[HSE06 with spin–orbit coupling] lithium aluminum nitride in Ia-3, n-type conduction: Seebeck coefficient at 600 K (doping 1e+18 per cm³) = -558 μV/K, Seebeck coefficient at 600 K (doping 1e+19 per cm³) = -361 μV/K, Seebeck coefficient at 600 K (doping 1e+20 per cm³) = -176 μV/K, Seebeck coefficient at 600 K (doping 1e+21 per cm³) = -51 μV/K
[r²SCAN] tristrontium tungstate in Fm-3m: density = 5.829 g/cm³, mean distance to the nearest neighbour = 2.181 Å, lattice constant a = 8.520 Å, mean distance from the Sr site to its first shell of neighbours = 2.884 Å
[HSE06] C2H13B11KNO in C2/m: calculated least direct gap = 6.08 eV, calculated band gap with spin-orbit coupling = 6.08 eV
[r²SCAN] HfZrCu6 in R-3: mean interband ε2 from 800 to 2500 nm = 22
[r2SCAN+rVV10 with HSE06 band edges] vanadium pentoxide in Pnma, Li_i (remark: further charges may be stable): emission width at 300 K (hole capture at charge 0) = 0.43 eV
[r²SCAN] Co2PdP (cobalt palladium phosphide) in Cmcm: elastic constant (C44) = 67.5 GPa, elastic constant (C55) = 119 GPa, elastic constant (C66) = 94.5 GPa
[r²SCAN] Rb2CaTa2O7 in I4/mmm: cohesive energy with spin-orbit coupling = 6.15 eV/atom
[PBEsol] indium bismuthide in P4/nmm: lowest optical phonon at the zone centre (negative if imaginary) = 43.94 cm⁻¹
[r²SCAN] Ta2Ni9Ge (tantalum nickel germanide) in P4/mmm: resistivity times mean free path along worst axis = 54.7 ×10⁻¹⁶ Ω m², spin polarisation of current = 8 %
[r²SCAN] Sc3Rh2Si2 (scandium rhodium silicide) in Pbcm: states at the Fermi level = 0.61 per eV per atom
[r²SCAN] Sc-Zr-Ga compound ScZr2Ga6 in P6/mmm: permittivity at 633 nm (ε1) = 6.0, permittivity at 633 nm (ε2) = 22
[WC] AgCrTiS4 in P2/m, neutral Ti vacancy, 28-atom cell: net spin moment of the cell = 10 μB, largest spin moment on one atom = 2.888 μB